Zn4Te3O in P-43m was studied in DFT (PBEsol), where its volume equals 23.1 Å³/atom.
ordered Mg0.5Zn0.5O in R3m (+1.5% biaxial strain in the (0001) plane, other dimensions held) was studied in PET-MAD-S 1.6 (machine-learned potential) (remark: without LO-TO splitting), where its top optical phonon equals 543 cm-1.
ordered AlAs0.25P0.75 in P-43m was studied in GW (G0W0@PBE), where its calculated band gap equals 1.92 eV.
Al2PSb in P-4m2 was studied in hybrid DFT (HSE06), where its calculated band gap equals 1.20 eV.